Calculated properties

CaGeTe₂O₈ [No. 166] / EV93 / density of states within about 0.4 eV of the Fermi energy 0.224 states/eV per atom
Cd5STe4 [I-4], +1.12% shear strain between [001] and [110] / DFT (r2SCAN) / lowest zone-center optical phonon frequency (negative if imaginary) 41.32 cm-1
MnPtSe4 [C2/m] / r2SCAN+rVV10 / Pugh's ratio B/G 1.72 / vl 3.07 km/s / speed of sound (transverse waves) 1.76 km/s / Debye velocity 1.95 km/s / ΘD 210 K / κph,min 0.48 W/(m·K)
I4̄2d MgGeP₂(001) on Fdd2 Sr₃As₄(110) / r2SCAN+rVV10 / d_min (film–substrate) 2.31 Å
Au2PdSn [I-4m2] / DFT-PBEsol / computed VBM–CBM gap 0.00 eV
In₂Ga₃AlAs₆ [No. 21], -1.5% (001) biaxial strain / hybrid DFT (HSE06) / longest Al bond length in the first coordination shell 2.455 Å / lattice strain Δd/d0 of the (001) planes 1.443 %
Ba₂Ir₄GaGe₄ [No. 63] / DFT (r2SCAN) / ΔEf -0.66 eV per atom
CsTl₂GaF₆ [No. 166] / r2SCAN + SOC / r2SCAN band gap with spin-orbit coupling 4.86 eV
ScHf5Si4 [Amm2], (113) surface / DFT (r2SCAN) / surface energy σ 2.01 J/m2
InAlAs₂(001)/Ta₂C interface / DFT (r2SCAN) / specific interfacial energy 1.39 J/m2
Sr₂CrO₄Cl [No. 57] / r2SCAN+U shifted to the HSE06 gap / computed E_onset − Eg 0.17 eV / energy at which direct absorption first reaches 10 per micrometre 4.73 eV / absorption coefficient at 589 nm from direct transitions 0.00 per μm / ideal solar conversion efficiency of a 0.5 micron thick PV cell without phonon-assisted absorption 5.7 %
Mg₄Rh₇P₆ [No. 229] / DFT (r2SCAN) / electron–phonon coupling constant λ 0.36 / percentage of the electron-phonon coupling constant λ from the three lowest branches 8 % / superconducting Tc 0.17 K / Tc (anisotropic) 0.17 K / Tc (McMillan) 0.20 K / superconducting transition temperature from the Allen–Dynes formula 0.20 K
Fe7Pt6 [R-3m] / DFT (r2SCAN) / distance between nearest iron atoms 2.40 Å / distance between nearest platinum atoms 2.54 Å / minimum Fe–Pt interatomic distance 2.64 Å
IrTaO₅ [No. 2] / r2SCAN+rVV10 / net spin moment 0.00 μB per atom
TiSnS₃Se [No. 8], nanosheet, 2 layers thick / r2SCAN+D3(BJ) (remark: doubtful) / VBM depth below vacuum 6.47 eV
Sc₄P₃Se [No. 65] / DFT (r2SCAN) / net spin moment 0.00 μB per atom